Computed values

| Compound | Symmetry | Functional | Remark | Result |
|---|---|---|---|---|
| Mo5W | P4/mmm, No. 123 | GAM | - | cell volume 94.56 Å³; number of formula units Z 1; volume per atom 15.76 Å³ |
| RaTiS3 | C2221, No. 20 | r2SCAN+rVV10 | - | cell volume 475.8 Å³; number of atoms in the cell 20 |
| In4P3Bi | P-43m, No. 215 | PET-OMat-S+D3(BJ) (machine-learned potential) | - | cell volume (Z = 1) 227.9 Å³ |
| ordered Hf0.25Zr0.75Ge | Cm, No. 8 | PET-OMAD-S (machine-learned potential) | - | cell volume (16 atoms) 291.5 Å³; volume per atom 18.22 Å³ |
| ordered Cd0.8Hg0.2Se0.2Te0.8 | I-4m2, No. 119 | DFT (PBEsol) | - | cell volume (20 atoms) 659.0 Å³ |
| La6FeRuBi2 | R3m | MS-B86bl | doubtful | cell volume (hexagonal axes, 30 atoms) 921.0 Å³; volume per atom 30.70 Å³ |
| HfGeSiO6 | P2, No. 3 | MACE-MPA-0 (machine-learned potential) | - | cell volume (9 atoms) 164.3 Å³ |
| ZnInGaTe4 | I-4, No. 82 | r2SCAN meta-GGA | - | cell volume 454.0 Å³; number of formula units Z 2 |
| KFe2Se3 | Cmcm | DFT (PBE) | - | cell volume 606.3 Å³; number of atoms in the cell 24 |
| Nb6NiPt | Pm-3, No. 200 | MS1 | - | cell volume (Z = 1) 133.0 Å³ |
| Ga5As2Sb3 | Imm2, No. 44 | DFT (PBEsol) | - | cell volume 521.8 Å³; number of formula units Z 2 |
| Ti2AlN | P63/mmc, No. 194 | DFT-LDA | - | cell volume 100.5 Å³; number of atoms in the cell 8 |